Computed values

| formula | method | isotropic shear modulus [GPa] | orientation-averaged Young's modulus [GPa] | Poisson coefficient ν in the isotropic approximation | stiffness matrix element C11 [GPa] | stiffness matrix element C12 [GPa] | stiffness matrix element C13 [GPa] | expt. |
|---|---|---|---|---|---|---|---|---|
| antifluorite Be₂C | DFT-LDA | 250 | 542 | 0.0835 | 608 | 21.7 | 21.7 | Young's modulus 314 GPa (cubic), Poisson's ratio 0.1 (ceramic, 298 K, hot pressed, 92% dense, 90-96% pure) |